Co3 Ge7 (No. 229) was studied in DFT-r2SCAN, where its conventional cell volume equals 576.0 Å³ and its number of formula units Z equals 4.

Within rev-vdW-DF2, Al1 I4 Li1 (No. 115) is found to have a unit cell volume of 204.8 Å³ and a number of atoms in the cell of 6.

Mo1 Te4 V1 (No. 187) was studied in rev-vdW-DF2, where its cell volume equals 151.1 Å³ and its number of atoms in the cell equals 6.

β-MoO₃ (No. 14) was studied in r²SCAN+U, where its cell volume (Z = 4) equals 210.7 Å³.

Within DFT-r2SCAN, As2 Mg1 Zn2 (No. 164) is found to have a cell volume of 95.05 Å³ and a number of atoms in the cell of 5.

Within DFT-PBEsol, Cl4 Cs2 Rb1 Tl1 (No. 139) is found to have a cell volume of 597.0 Å³ and a number of atoms in the cell of 16.

Within LAK, Li2GeO3 (Cmc21) is found to have a conventional cell volume (Z = 4) of 258.0 Å³.

Within rev-vdW-DF2, ordered W₀.₅Mo₀.₅Se₂ (No. 6) is found to have a unit cell volume of 256.9 Å³, a number of atoms in the cell of 12 and a volume per atom of 21.41 Å³.

Within DFT-r2SCAN, Hf1 N4 Ta1 Y2 (No. 10) is found to have a volume of the conventional unit cell of 100.0 Å³, a number of formula units Z of 1 and a volume per atom of 12.50 Å³.

C1 N2 Nb2 Ta1 (No. 156) was studied in DFT-r2SCAN, where its cell volume (Z = 1) equals 66.21 Å³.

Within DFT-r2SCAN, Ca2 Mo2 O12 Rb1 Re1 (No. 15) is found to have a unit cell volume of 1041 Å³, a number of atoms in the cell of 72 and a volume per atom of 14.46 Å³.

Within DFT-r2SCAN, Cr2MnCo (F-43m) is found to have a unit cell volume of 199.4 Å³, a number of formula units Z of 4 and a volume per atom of 12.46 Å³.

Within DFT-PBEsol, Ge3Si3N8 (Pm) is found to have a unit cell volume of 159.4 Å³ and a number of formula units Z of 1.

BaPaO3 (Pm-3m) was studied in MACE-MPA-0 (machine-learned potential), where its unit-cell volume (Z = 1) equals 90.03 Å³.

Mg1 O2 Zn1 (No. 8) was studied in vdW-DF-cx, where its volume of the conventional unit cell equals 289.2 Å³ and its number of formula units Z equals 6.

Within DFT-HSE06, ordered LiIn₀.₅Ga₀.₅Se₂ (No. 82) is found to have a unit cell volume of 397.8 Å³, a number of atoms in the cell of 16 and a volume per atom of 24.86 Å³.